DFT results

r2SCAN predicts that Na$_{2}$SrZrF$_{8}$ [#97] has a V/N of 13.6 Å³ per atom.
HSE06 predicts that CdAs$_{2}$ [#98] has a V/N of 25.5 Å³ per atom.
r2SCAN predicts that C15 SrRh$_{2}$ has a heat of formation of -0.28 eV per atom.
PBEsol+DMFT at 600 K with a fixed double counting gives B2 MnNi [#221] (double counting: fixed, kelvin: 600) a spectral weight on magnetic ions normalised to the total at the poorer edge of the DMFT energy gap, assigned 0 if there is no gap or a broad band sets it of 0.0 %.
r2SCAN+rVV10 predicts that the (10-12) surface of RaPtCu [P63/mmc] has a work function Φ of 2.99 eV.
r2SCAN gives La$_{4}$AsN$_{3}$ [#221] (remark: doubtful: it includes the strain energy of another functional's geometry) a heat of formation of -1.31 eV per atom.
r2SCAN+rVV10 predicts that B3O4F [Cmc21] (no spin) has a theoretical density of 2.05 g cm⁻³ and an atomisation energy per atom of 6.52 eV per atom.
PBEsol gives Ti$_{6}$AlInC$_{2}$ [#225] a theoretical density of 5.187 g cm⁻³, an average distance from each atom to its closest neighbor of 2.258 Å, a lattice parameter along the a axis of 8.340 Å, a mean interatomic distance between aluminum and its 12 nearest neighbouring atoms of 2.949 Å and a mean interatomic distance between indium and its 12 nearest neighbouring atoms of 2.949 Å.
r2SCAN gives cubic KCdF3 [Pm-3m] a magnetic moment per atom of 0.00 Bohr magnetons per atom.
r2SCAN predicts that ScTe [#225] has a theoretical density of 5.62 g cm⁻³, an atomisation energy per atom of 4.41 eV per atom and a density of states at the Fermi energy of 0.749 per eV per atom. In experiments on ScTe (hexagonal, P63/mmc), the density is 5.65 g/cm³ (298 K).
r2SCAN gives Pb$_{2}$HfTiO$_{6}$ [#123] (at 5 GPa) a calculated minimum direct band gap of 1.985 eV.
PBEsol gives GaBAs$_{2}$ [#115] (-1.2% strain applied along the [110] axis) a lattice parameter along the a axis of 3.635 Å, a c-axis length of 5.378 Å, a theoretical density of 5.384 g cm⁻³, an average distance from each atom to its closest neighbor of 2.207 Å, a minimum first-shell distance around As of 2.146 Å and a longest As bond length in the first coordination shell of 2.387 Å.
r2SCAN gives Rb$_{2}$CdZnP$_{2}$ [#25] a heat of formation of -0.49 eV per atom.
HSE06 gives CsCl-type TlI [#221] a calculated E$_{g}$^dir of 2.57 eV. In experiments on TlI (Cmcm), the band gap is 2.79 eV.
r2SCAN predicts that KBa$_{4}$Mg$_{2}$Al$_{3}$Bi [#187] has a heat of formation of -0.34 eV per atom.
MACE-MPA-0+D3(BJ) (machine-learned potential) gives a free-standing 2D crystal of BiSbTe$_{3}$ [#160] (thickness of 3 layers) a cleavage energy of 0.50 J/m^2.
PET-OMat-S (machine-learned potential) predicts that Au2AgSn [P-6m2] has a lowest optical-branch frequency at the BZ center (negative for an imaginary mode) of 69.37 cm⁻¹.
PET-OMAD, quasi-harmonic to first order (on a structure that the potential relaxed and DFT didn't) predicts that Mg$_{2}$Pt$_{2}$In [#127] has an average linear thermal expansion coefficient at room temperature (machine-learning potential) of 13.9 ppm/K, an α$_{a}$(300 K) from a machine-learned interatomic potential of -0.7 ppm/K, a linear thermal expansion coefficient along the b axis at room temperature from a machine-learned potential of -0.7 ppm/K and a coefficient of linear thermal expansion parallel to c at room temperature (machine learning force field) of 43.3 ppm/K.
r2SCAN predicts that LiCaTl [#62] has a heat of formation of -0.36 eV per atom.
r2SCAN predicts that rock-salt LaSb [Fm-3m] has a N(E) within ~0.2 eV of E$_{F}$ of 0.071 states/eV per atom, an isotropic shear modulus μ (Hill approximation) of 32.76 GPa, a Hill-averaged Young's modulus of 82.08 GPa, an elastic stiffness constant C$_{11}$ of 132.2 GPa, an elastic stiffness constant C$_{12}$ of 16.94 GPa and an elastic stiffness constant C$_{44}$ of 22.01 GPa.
PBEsol predicts that the (110) surface plane of Rb$_{4}$HCl$_{3}$ [#123] (12.9 Å thick film) has a film thickness t from the outermost nuclear positions of 9.825 Å and a min. internuclear distance of 2.911 Å.
PBEsol gives rock-salt KCl [Fm-3m] a static dielectric constant ε$_{0}$ of 5.2. Experimentally, it has a static permittivity of 4.68 (NaCl structure).
HSE06 gives CaScO$_{2}$(NO$_{2}$) [#35] a calculated E$_{g}$^dir of 3.48 eV, a theoretical density of 2.93 g cm⁻³ and an energy above the convex hull of competing phases of 173 meV atom⁻¹.
PW91 predicts that LiF (at 4.5 GPa) has a calculated minimum direct band gap of 9.685 eV. Experimentally, LiF (Fm-3m) at ambient pressure has a band gap of 13.6 eV (direct, at zone centre).